Formula & Symmetry & System & Theory & Remark & ε(+3/+1) − Ev [eV] & Ec − ε(+3/+1) [eV] & ε(+1/0) − Ev [eV] & Ec − ε(+1/0) [eV] \\
\hline
In2CaO4 & Fd-3m, No. 227 & native In interstitial (In_i) & DD-RSH-CAM & further charges may be stable & 4.19 & 0.75 & 4.89 & 0.05 \\